Crystal; Symmetry; Theory; Result
columbite titania; -; DFT-PBEsol; "cell volume V 122.0 Å³; number of atoms in the cell 12"
trigonal InAlYN3; P3m1; PBE+rVV10L; unit cell volume (Z = 1) 71.92 Å³
triclinic C52H62Si2; P-1; r²SCAN+D3(BJ); volume of the unit cell (116 atoms) 1053 Å³
orthorhombic Co2TaTiSi2; Amm2; TM; "conventional cell volume (12 atoms) 154.5 Å³; volume per atom 12.88 Å³"
orthorhombic PtSc2Si3; Fmmm; DFT (r2SCAN); "volume of the unit cell 833.3 Å³; number of formula units Z 8; volume per atom 17.36 Å³"
ZrS2; P-3m1; PET-MAD-S 1.6+D3(BJ) (machine-learned potential); "volume of the unit cell (3 atoms) 68.16 Å³; volume per atom 22.72 Å³"
orthorhombic VTi3Si4; Pmmm; r²SCAN+D3(BJ); conventional cell volume (Z = 1) 109.4 Å³
Na2TiSe3; Imm2; optB88-vdW; conventional cell volume (Z = 2) 361.8 Å³
Ti6NbAlC4; P-6m2; hybrid DFT (HSE06); "conventional cell volume 152.0 Å³; number of formula units Z 1; volume per atom 12.67 Å³"
rhombohedral AlInZn3O6; R3m; DFT (r2SCAN); volume of the conventional unit cell (hexagonal axes, 33 atoms) 377.8 Å³
tetragonal Ga3ZnCa; I-4m2; PET-OMat-S (machine-learned potential); volume of the unit cell (10 atoms) 199.7 Å³
monoclinic Sn2Ag3Ni3; Pm; WC; "volume of the unit cell 124.9 Å³; number of atoms in the cell 8"
orthorhombic SrBa2KPOTe; Imm2; r²SCAN+rVV10; "volume of the conventional unit cell (Z = 2) 450.9 Å³; volume per atom 32.21 Å³"
tetragonal Al2Mo; I4/mmm; DFT-PBE; "cell volume V 92.82 Å³; number of formula units Z 2; volume per atom 15.47 Å³"
RbCr3F10; Pmma; PBE+U; "conventional cell volume 374.1 Å³; number of atoms in the cell 28"
hexagonal MoVN2; P-6m2; SevenNet-0 (machine-learned potential); unit cell volume (Z = 1) 37.84 Å³
La4BiAs2Te; P2/m; TM; "unit cell volume 252.5 Å³; number of formula units Z 1"
tetragonal Zn5Au2Pd; I4/mmm; DFT (r2SCAN); conventional cell volume (16 atoms) 237.6 Å³
tetragonal Pb3PdSr; I4mm; r²SCAN+rVV10+SOC; "volume of the conventional unit cell (Z = 2) 285.9 Å³; volume per atom 28.59 Å³"
YPt2In; P63/mmc; hybrid DFT (HSE06); "unit cell volume 161.4 Å³; number of formula units Z 2"
triclinic Ru2Cu2O5; P1; DFT (r2SCAN); unit cell volume (18 atoms) 200.3 Å³
tetragonal BePd2Co2; I4/mmm; DFT (r2SCAN); cell volume (10 atoms) 118.5 Å³
VCrIr6; P4/mmm; MACE-MPA-0 (machine-learned potential); "volume of the unit cell 112.9 Å³; number of atoms in the cell 8; volume per atom 14.11 Å³"
monoclinic CdLiCsSe2; Cm; PET-MAD-S 1.6 (machine-learned potential); "unit cell volume 1159 Å³; number of atoms in the cell 40; volume per atom 28.98 Å³"
zinc blende magnesium selenide; -; DFT (r2SCAN); "unit-cell volume 210.3 Å³; number of formula units Z 4"
tetragonal InMn; P4/mmm; DFT-PBEsol; "cell volume V 32.58 Å³; number of atoms in the cell 2"
tetragonal AlGa2InAs4; P-42m; DFT-PBEsol; "cell volume V 192.2 Å³; number of formula units Z 1"
orthorhombic PaLaKS4; Imma; r²SCAN+rVV10; "unit cell volume (28 atoms) 886.8 Å³; volume per atom 31.67 Å³"
orthorhombic Al8Ru3Fe; Immm; DFT (LDA); "cell volume (24 atoms) 315.2 Å³; volume per atom 13.13 Å³"
monoclinic ordered Mg0.375Zn0.625O; Pm; SevenNet-0 (machine-learned potential); cell volume (16 atoms) 197.5 Å³
rhombohedral ZnHg4S5; R3m; BLYP; "volume of the unit cell (hexagonal axes) 822.1 Å³; number of formula units Z 3"
B2 cobalt aluminide; Pm-3m; DFT (LDA); volume of the conventional unit cell (2 atoms) 21.92 Å³